Task: estimate the a fit to the RPA's screening (on r2SCAN's bands) result for Zn2BeO3 (Imm2).
Answer: inverse range of the screening 1.46 Å⁻¹

Task: estimate the r2SCAN with HSE06 band edges result for O-site N in orthorhombic strontium tin oxide (Pnma) (Wyckoff 8d, x = 0.22, y = 0.54, z = 0.72, optimal growth conditions for forming this defect).
Answer: formation energy with Fermi level at valence band top (charge +1) 1.59 eV, formation energy with Fermi level at valence band top (charge 0) 2.96 eV and formation energy with Fermi level at valence band top (charge -1) 5.39 eV

Task: estimate the r2SCAN result for HfNiTi4 (P4/mmm).
Answer: absorption of a small sphere in water (400 to 700 nm) 16 μm²/μm³ and absorption of a small sphere in water (700 to 1350 nm) 4.0 μm²/μm³

Q: What does r2SCAN give for Ge3HfPt3Sc2 (Amm2)?
A: The wavelength (dip in reflectance) is 410 nm and the reflectance (dip in reflectance) is 41 %.

Task: estimate the r2SCAN result for Ni7P4Y2 (Pmn2_1).
Answer: plasma frequency 2.03 eV, rms Fermi velocity 1.93 ×10⁵ m/s, resistivity times mean free path 25.3 ×10⁻¹⁶ Ω m², lowest plasma frequency 1.78 eV, highest plasma frequency 2.28 eV and resistivity times mean free path along best axis 19.7 ×10⁻¹⁶ Ω m²

Q: What does r2SCAN give for Cu4Mg3Y2 (C2/m)?
A: The reflectance (450 nm) is 54 %, the reflectance (550 nm) is 62 %, the reflectance (633 nm) is 67 % and the reflectance (650 nm) is 68 %.

Q: What does r2SCAN with spin–orbit coupling give for Zr2FeGa3 (P63/mmc)?
A: The orbital moments (spins along a, Fe) is 0.058 μB.

Task: estimate the r2SCAN with HSE06 band edges result for a F vacancy in Ba2FInO3 (P4/nmm) (remark: further charges may be stable).
Answer: unpaired electrons (charge +1) 0.00, unpaired electrons (charge 0) 1 and unpaired electrons (charge -1) 0.00

Q: What does r2SCAN give for Ge2IrRh (Pmc2_1) (1/1 SL)?
A: The theoretical band gap is 0.00 eV.

Task: estimate the r2SCAN result for CoGe2NiSi2 (R3m) (biaxial ε∥ = +2%, (0001) plane).
Answer: theoretical band gap 0.00 eV

Task: estimate the r2SCAN result for Ca2Cs3F7 (I4/mmm).
Answer: theoretical band gap 7.20 eV

Task: estimate the r2SCAN+rVV10 result for Br6Na3Pd (R-3).
Answer: net moment 0.10 μB/atom

Q: What does r2SCAN+D3(BJ) give for vanadium(V) sulfide (P2_1/m)?
A: The lowest optical phonon at the zone centre (negative if imaginary) is 74.24 cm⁻¹.

Task: estimate the r2SCAN+rVV10 result for FeTa2S6 (Cm) (at 300 K).
Answer: median free path (heat carriers) 170 nm, median speed (heat carriers) 2.9 km/s and median lifetime (heat carriers) 47 ps

Q: What does HSE06 give for the Ir 4f7/2 core level of In7GeIrO8 (F-43m)?
A: The binding energy from the valence band top is 58.06 eV.

Task: estimate the r2SCAN+rVV10 result for Sc2Te5O13 (P-1).
Answer: elastic constant (C24) 3.5 GPa, elastic constant (C25) 2.1 GPa, elastic constant (C26) -12.8 GPa, elastic constant (C34) -12.5 GPa, elastic constant (C35) 4.5 GPa and elastic constant (C36) 5.1 GPa

Q: What does r2SCAN give for K3LiO9Pu2 (P-3m1)?
A: The energy of formation is -2.30 eV/atom.

Task: estimate the r2SCAN result for AgCaSb (P-62m).
Answer: field gradient Vzz (Ca) 1.07 ×10²¹ V/m², field gradient's asymmetry (Ca) 0.15, quadrupole coupling size (Ca) 1.05 MHz, highest NQR line (Ca) 0.225 MHz, field gradient Vzz (Ag) 1.75 ×10²¹ V/m² and field gradient's asymmetry (Ag) 0.03

Q: What does GW (G0W0@HSE06) give for AlAsO4 (F-43m)?
A: The theoretical band gap is 8.57 eV.

Task: estimate the r2SCAN result for Al2GeO5 (Pnnm).
Answer: energy of formation -2.74 eV/atom

Task: estimate the r2SCAN+rVV10 result for iron diindium tetraselenide (I-42m).
Answer: electron density of states mass 0.26 m_e, effective density of conduction states at 300 K 3.3e+18 per cm³, distance to the next conduction band of its spin 0.74 eV, hole mass 4.9 m_e, hole density of states mass 7.2 m_e and effective density of valence states at 300 K 4.9e+20 per cm³

Q: What does HSE06 give for F8Mg3Na2 (C2/m)?
A: The theoretical band gap is 9.01 eV.

Q: What does LDA (VWN) give for ZrSnNi4 (F-43m) (at 2.5 GPa)?
A: The theoretical band gap is 0.00 eV.

Q: What does HSE06 give for W2SiTeSe5 (P2)?
A: The theoretical least direct gap is 1.88 eV and the theoretical band gap with spin-orbit coupling is 1.52 eV.

Task: estimate the r2SCAN result for Mn4AlSnC2 (P-6m2).
Answer: states at the Fermi level per eV per atom of its element (Mn 3d) 0.81, states at the Fermi level per eV per atom of its element (Al 3p) 0.15, states at the Fermi level per eV per atom of its element (Sn 5s) 0.088, states at the Fermi level per eV per atom of its element (Sn 5p) 0.18 and states at the Fermi level per eV per atom of its element (C 2p) 0.069

Q: What does r2SCAN+rVV10 give for Pbca HfO2(010) on Fm-3m TaC(100) (remark: this method missed its lab check)?
A: The static permittivity of the film's bulk crystal along the normal is 22.4 and the electronic permittivity of the film's bulk crystal along the normal is 4.88.

Q: What does SevenNet-l3i5 (machine-learned potential) give for CuSn (P21/m)?
A: The energy of formation is 0.05 eV/atom.

Task: estimate the r2SCAN result for RbLiY2O4 (Cmcm).
Answer: distance to the next valence band 0.00 eV

Q: What does r2SCAN+SOC give for Mo3V2 (R-3m)?
A: The density of states within about 0.2 eV of the Fermi level is 0.583 states/eV per atom.

Task: estimate the r2SCAN+D3 result for zircon dysprosium orthovanadate.
Answer: isotropic shear modulus 55.0 GPa, isotropic Young's modulus 147 GPa, isotropic Poisson's ratio 0.336, elastic constant C11 274 GPa, elastic constant C12 52.7 GPa and elastic constant C13 92.3 GPa
In the lab, it shows a C11 of 242 GPa (tetragonal I4_1/amd, 298 K, Brillouin scattering) and a C12 of 50 GPa (tetragonal I4_1/amd, 298 K, Brillouin scattering).

Q: What does r2SCAN give for BHKO9P2Sc (P-1)?
A: The elastic constant (C44) is 43.3 GPa, the elastic constant (C55) is 37.0 GPa, the elastic constant (C66) is 45.0 GPa, the elastic constant (C14) is -12.8 GPa, the elastic constant (C15) is 2.3 GPa and the elastic constant (C16) is -1.4 GPa.

Q: What does r2SCAN give for Au2Nb2Rh (Immm)?
A: The reflectance (450 nm) is 54 %, the reflectance (550 nm) is 55 %, the reflectance (633 nm) is 55 % and the reflectance (650 nm) is 57 %.